According to PBE+D3(BJ), HfSnSe2Te2 (space group Pm) has a unit cell volume (6 atoms) of 171.0 Å³ and a volume per atom of 28.50 Å³. At the SevenNet-0 (machine-learned potential) level, Cr2W intermetallic (space group Fmmm) shows a unit cell volume (Z = 4) of 159.1 Å³. At the r2SCAN+rVV10 level, thallium lanthanum samarium telluride (Tl3LaSm2Te6) (space group C2/m) shows a conventional cell volume (24 atoms) of 859.4 Å³. At the SOGGA level, Mg2WCu3 (space group P4/mmm) shows a conventional cell volume (6 atoms) of 85.17 Å³. At the HSE06 hybrid DFT level, Sr2CaS3 (space group P-3m1) shows a cell volume of 156.2 Å³, a number of atoms in the cell of 6 and a volume per atom of 26.03 Å³. According to HSE06 hybrid DFT, TiMoPtNi intermetallic (space group Pmmm) has a volume of the unit cell (Z = 1) of 55.57 Å³. At the DFT (PBEsol) level, In2GaAlS6 (space group Cm) shows a cell volume V of 435.3 Å³ and a number of formula units Z of 2. According to r2SCAN+rVV10, lithium beryllium bromide (LiBeBr3) (space group C2/c) has a volume of the conventional unit cell (40 atoms) of 904.8 Å³ and a volume per atom of 22.62 Å³. According to HSE06 hybrid DFT, Hf3CuZn2 (space group P4/mmm) has a cell volume of 106.3 Å³, a number of formula units Z of 1 and a volume per atom of 17.72 Å³. At the r2SCAN meta-GGA level, Fe8Rh3Pt2Ni3 intermetallic (space group Amm2) (remark: doubtful: it relaxed to a cell whose proportions differ from the given one's by over 8%) shows a unit-cell volume (Z = 2) of 410.2 Å³. According to r2SCAN+rVV10, C13H13N (space group P2_1) has a volume of the conventional unit cell (Z = 2) of 454.7 Å³. At the DFT (PBEsol) level, Sn3CuAg2 intermetallic (space group R-3c) shows a unit-cell volume (hexagonal axes) of 760.7 Å³ and a number of formula units Z of 6. According to r2SCAN meta-GGA, lithium manganese cobalt arsenide (LiMnCoAs) (space group F-43m) has a cell volume V of 191.2 Å³ and a number of formula units Z of 4. According to PET-MAD-S 1.6 (machine-learned potential), potassium barium strontium iodide (K2BaSrI6) (space group R3) has a unit cell volume (hexagonal axes, 30 atoms) of 1507 Å³ and a volume per atom of 50.23 Å³. According to r2SCAN meta-GGA, Ba4AgSn (space group C2/c) has a unit cell volume of 1124 Å³, a number of atoms in the cell of 24 and a volume per atom of 46.82 Å³. According to r2SCAN+U+rVV10, Co3TeO5 (space group P-1) has a unit cell volume (Z = 2) of 210.1 Å³. At the DFT-LDA level, YCuSn (space group P4/nmm) shows a unit cell volume (6 atoms) of 123.5 Å³. At the DFT (PBE) level, niobium iron arsenide (NbFeAs) (space group F-43m) shows a cell volume V of 185.0 Å³, a number of atoms in the cell of 12 and a volume per atom of 15.42 Å³. According to r2SCAN+D3(BJ), niobium molybdenum silicide (Nb3Mo3Si2) (space group R32) has a volume of the conventional unit cell (hexagonal axes, 24 atoms) of 366.4 Å³. According to optB88-vdW, L12 TiPd3 (space group Pm-3m) has a unit cell volume of 60.31 Å³ and a number of formula units Z of 1. According to DFT (PBEsol), gold bromide (AuBr) (space group Fm-3m) has a cell volume (Z = 4) of 178.4 Å³ and a volume per atom of 22.30 Å³. According to GFN1-xTB (tight binding), InGa5P6 (space group P3m1) has a cell volume of 275.1 Å³ and a number of formula units Z of 1. At the r2SCAN meta-GGA level, copper gallium oxide (Cu6GaO8) (space group Fm-3m) shows a unit cell volume (Z = 4) of 732.0 Å³. According to DFT (PBEsol), Rb2CdTiO4 (space group I-4) has a unit cell volume (Z = 2) of 293.8 Å³.